r2SCAN+rVV10 run on LiAl (Pm-3m) finished: M_tot = 0.00 μB per formula unit
r2SCAN+rVV10 run on CuHo2KSe4 (#63) (remark: 4f moments left out) finished: M_tot = 0.00 μB per formula unit